1. CuPdS2 (space group Pmna): DFT (r2SCAN) magnetic moment 0.00 μB per formula unit
2. Bi2VTe5 (bismuth vanadium telluride) (space group P-1): r2SCAN+rVV10 (remark: the magnetic order is undecided) magnetic moment 1.56 μB per formula unit
3. LiIr2Al (space group Fm-3m): DFT (r2SCAN) magnetic moment 0.00 μB per formula unit
4. NaMnSe2 (space group I-4m2): SCAN+rVV10 (remark: another spin order may be lower) magnetic moment 4.0 μB per formula unit
5. NaLi2MoO4 (sodium lithium molybdenum oxide) (space group P-421m): DFT-PBEsol (remark: another spin order may be lower) magnetic moment 0.69 μB per formula unit
6. Ca-Pt-Zn compound Ca2Pt4Zn3 (space group Cmce): DFT (r2SCAN) magnetic moment 0.00 μB per formula unit
7. NaMn2F6 (sodium manganese fluoride) (space group P1): r2SCAN+U (remark: the magnetic order is undecided) magnetic moment 9.0 μB per formula unit
8. SrCu4Se4 (space group R-3m): DFT (r2SCAN) magnetic moment 0.00 μB per formula unit
9. W7N (tungsten nitride) (space group Amm2): DFT (r2SCAN) magnetic moment 0.00 μB per formula unit
10. NaSr2Y(CN2)4 (space group P-1): DFT (r2SCAN) magnetic moment 0.00 μB per formula unit
11. PbPt35S36 (space group Pmm2): r2SCANh magnetic moment 0.00 μB per formula unit
12. Ag-Au-In compound Ag6Au3In (space group P21/m): DFT (r2SCAN) magnetic moment 0.00 μB per formula unit